DFT results

Formula; Symmetry; Method; Result
Bi4O7; P-1; r2SCAN+rVV10; cell volume (22 atoms) 337.9 Å³
Sc4Se3Te3; Pm; GGA-PBEsol; "unit-cell volume 460.0 Å³; number of formula units Z 2"
Sc2AsSb; R-3m; r²SCAN; "unit cell volume (hexagonal axes) 275.4 Å³; number of formula units Z 3; volume per atom 22.95 Å³"
Ba3HfTi2O9; P4/mmm; MACE-MPA-0 (machine-learned potential); "unit cell volume 205.9 Å³; number of formula units Z 1; volume per atom 13.73 Å³"
Pt2Cu5Ni; I4/mmm; HSE; "conventional cell volume 201.9 Å³; number of formula units Z 2"
YNiC2; Amm2; r²SCAN; "unit cell volume 96.88 Å³; number of formula units Z 2"
YHf2; R-3m; GGA-PBEsol; "unit-cell volume (hexagonal axes) 217.4 Å³; number of formula units Z 3"
Ba4CoCuAg2N2; I4/mmm; BEEF-vdW; "conventional cell volume (Z = 2) 506.2 Å³; volume per atom 25.31 Å³"
KSbSe2; R-3m; r²SCAN; conventional cell volume (hexagonal axes, Z = 3) 352.6 Å³
Tl4SiS4; F-43m; GGA-PBE; "volume of the conventional unit cell 1315 Å³; number of atoms in the cell 36; volume per atom 36.54 Å³"
Cs2BaCd2Se4; C2/m; r²SCAN; unit-cell volume (18 atoms) 646.1 Å³
NbNi2; Fd-3m; PET-OMat-S (machine-learned potential); volume of the unit cell (Z = 8) 312.0 Å³
SmAg3Se3; R-3; r2SCAN+rVV10; "volume of the conventional unit cell (hexagonal axes) 990.4 Å³; number of atoms in the cell 42"
LaCdPS; R-3m; SevenNet-0 (machine-learned potential); "unit-cell volume (hexagonal axes) 598.8 Å³; number of atoms in the cell 24"
BaTaSbO6; P312; LDA; unit cell volume (9 atoms) 136.5 Å³
SnCl2; P-3m1; r2SCAN+rVV10; volume of the unit cell (Z = 1) 88.80 Å³